{"formula": "SnPbW2S8", "sg": "P1", "xc": "r²SCAN+rVV10", "density of states within about 0.4 eV of the Fermi level [states/eV per atom]": 0.359, "shear modulus (Hill average) [GPa]": 14.68, "Young's modulus (Hill average) [GPa]": 37.82, "highest zone-centre vibration of the computed cell [cm⁻¹]": 388.9, "energy of mixing from SnWS4 and PbWS4 in the Cm structure [meV/atom]": 12.47, "Poisson's ratio (Hill average)": 0.288}
{"formula": "VTeS", "sg": "P2/m", "case": "spins alternating (001) planes", "xc": "rVV10", "density of states within about 0.4 eV of the Fermi level [states/eV per atom]": 0.690, "largest spin moment on one atom [μB]": 1.063, "energy relative to the ferromagnetic start [meV per V atom]": 0.15}
{"formula": "MgCdTe2", "sg": "P4/mmm", "case": "1 + 1 superlattice", "xc": "r²SCAN", "density of states within about 0.4 eV of the Fermi level [states/eV per atom]": 0.295}
{"formula": "ZrNb3N4", "sg": "P-6m2", "case": "neutral antisite zirconium on the niobium sublattice (ZrNb) (site 1 of 2), 32-atom cell", "xc": "TASK", "density of states within about 0.4 eV of the Fermi level [states/eV per atom]": 0.242}
{"formula": "Ba3La6Co2Cu", "sg": "P-31m", "xc": "HSE", "density of states within about 0.4 eV of the Fermi level [states/eV per atom]": 1.043}
{"formula": "Hf4Fe4Cu2Rh2AlIn3", "sg": "Fmm2", "case": "+1% biaxial strain in the (001) plane", "xc": "r²SCAN", "density of states within about 0.4 eV of the Fermi level [states/eV per atom]": 0.657, "spin polarisation near the Fermi level [%]": -11.13}
{"formula": "Au2Sn3", "sg": "P6_3/mmc", "case": "neutral vacant tin site (VSn) (4-fold site), 40-atom cell", "xc": "WC", "density of states within about 0.4 eV of the Fermi level [states/eV per atom]": 0.411}
{"formula": "In4TeN3", "sg": "Pm-3m", "xc": "r²SCAN", "density of states within about 0.4 eV of the Fermi level [states/eV per atom]": 0.128}
{"formula": "Ni2AuIn", "sg": "P4/mmm", "case": "neutral vacant nickel site (VNi), 32-atom cell", "xc": "r²SCAN", "remark": "doubtful: the average over energy may be far from the value at the Fermi level itself, and can even change the other way", "density of states within about 0.4 eV of the Fermi level [states/eV per atom]": 0.548}
{"formula": "CoNi8CuSn2", "sg": "P3m1", "xc": "vdW-DF-cx", "density of states within about 0.4 eV of the Fermi level [states/eV per atom]": 1.137, "spin polarisation near the Fermi level [%]": -34.61, "largest spin moment on one atom [μB]": 1.812}
{"formula": "ScRuNiSi2", "sg": "I-4m2", "xc": "r²SCAN", "density of states within about 0.4 eV of the Fermi level [states/eV per atom]": 0.436}
{"formula": "Au12Ag3Ga", "sg": "P4/mmm", "case": "neutral Au vacancy (site 5 of 5), 32-atom cell", "xc": "r²SCAN+D3(BJ)+SOC", "density of states within about 0.4 eV of the Fermi level [states/eV per atom]": 0.303}
{"formula": "Ti4Co7Ge6", "sg": "Im-3m", "case": "Al substituting for Co (6-fold site), 1 in 14", "xc": "LDA", "density of states within about 0.4 eV of the Fermi level [states/eV per atom]": 0.850}
{"formula": "Ta2NbW3C6", "sg": "Cm", "xc": "AM05", "density of states within about 0.4 eV of the Fermi level [states/eV per atom]": 0.515}
{"formula": "V3Ni5", "sg": "Pbam", "case": "neutral vacant nickel site (Va_Ni) (site 1 of 3), 32-atom cell", "xc": "HSE", "density of states within about 0.4 eV of the Fermi level [states/eV per atom]": 0.614}
{"formula": "Sr2PdCu4Sb3", "sg": "P-4m2", "case": "neutral Ar interstitial, 30-atom cell", "xc": "r²SCAN", "density of states within about 0.4 eV of the Fermi level [states/eV per atom]": 0.259}
{"formula": "Ag2BiAsSe4", "sg": "Imma", "xc": "LDA", "density of states within about 0.4 eV of the Fermi level [states/eV per atom]": 0.163}
{"formula": "Ta3Fe2", "sg": "I4/mmm", "xc": "LDA", "density of states within about 0.4 eV of the Fermi level [states/eV per atom]": 0.860, "spin polarisation near the Fermi level [%]": -0.63, "largest spin moment on one atom [μB]": 1.702}
{"formula": "Sc2CrCu9", "sg": "P4/mmm", "xc": "mBEEF", "density of states within about 0.4 eV of the Fermi level [states/eV per atom]": 0.542, "spin polarisation near the Fermi level [%]": -1.81, "largest spin moment on one atom [μB]": 3.820}
{"formula": "BaRh2Zn", "sg": "R3m", "case": "neutral hydrogen in an interstitial position (H_i), 32-atom cell", "xc": "r²SCAN", "density of states within about 0.4 eV of the Fermi level [states/eV per atom]": 0.742}
{"formula": "V2WSi6", "sg": "C222", "case": "neutral antisite vanadium on the silicon sublattice (10-fold site), 36-atom cell", "xc": "rev-vdW-DF2", "density of states within about 0.4 eV of the Fermi level [states/eV per atom]": 0.423}
{"formula": "Sc6Zr3SO2", "sg": "C2/m", "case": "+4.5% shear strain between [001] and [010]", "xc": "HISS+SOC", "density of states within about 0.4 eV of the Fermi level [states/eV per atom]": 0.556}
{"formula": "Mn3CoNi2", "sg": "P4/mmm", "xc": "GGA-PBEsol", "density of states within about 0.4 eV of the Fermi level [states/eV per atom]": 0.825, "spin polarisation near the Fermi level [%]": 14.02, "highest zone-centre vibration of the computed cell [cm⁻¹]": 296.9, "largest spin moment on one atom [μB]": 3.441}
{"formula": "hexagonal Pd2Ge", "sg": "P-62m", "xc": "LDA", "density of states within about 0.4 eV of the Fermi level [states/eV per atom]": 0.246}
{"formula": "Pb2PtSeS2", "sg": "C2/c", "xc": "GGA-PBEsol", "density of states within about 0.4 eV of the Fermi level [states/eV per atom]": 0.337}
{"formula": "Ir5Co3", "sg": "Cmmm", "xc": "GGA-PBEsol", "density of states within about 0.4 eV of the Fermi level [states/eV per atom]": 1.334, "spin polarisation near the Fermi level [%]": 0.44, "largest spin moment on one atom [μB]": 1.143}
{"formula": "Ru4PtNi", "sg": "Cm", "case": "Cm order with 50% unlike pairs", "xc": "GGA-PBEsol", "density of states within about 0.4 eV of the Fermi level [states/eV per atom]": 1.171, "shear modulus (Hill average) [GPa]": 137.6, "Young's modulus (Hill average) [GPa]": 360.4, "energy relative to the Amm2 order [meV/atom]": 1.958, "Poisson's ratio (Hill average)": 0.310, "longitudinal speed of sound in a polycrystal [km/s]": 6.016}
{"formula": "In4SeS", "sg": "R3m", "case": "1 + 1 superlattice", "xc": "r²SCAN", "density of states within about 0.4 eV of the Fermi level [states/eV per atom]": 0.300}
{"formula": "Ni5Ag3In4", "sg": "P3m1", "case": "+3% uniaxial strain along [11-20]", "xc": "GGA-PBEsol", "density of states within about 0.4 eV of the Fermi level [states/eV per atom]": 0.607, "uniaxial stress, positive in tension [GPa]": 1.028}
{"formula": "Sr4Sc2C", "sg": "I41/amd", "xc": "r²SCAN", "density of states within about 0.4 eV of the Fermi level [states/eV per atom]": 1.866}
{"formula": "BaRu2P2", "sg": "Fmmm", "xc": "HSE", "density of states within about 0.4 eV of the Fermi level [states/eV per atom]": 0.240}
{"formula": "WZr3Se4Te4", "sg": "P3m1", "case": "on the lattice of WMo3Se4Te4", "xc": "r²SCAN+rVV10", "density of states within about 0.4 eV of the Fermi level [states/eV per atom]": 0.619}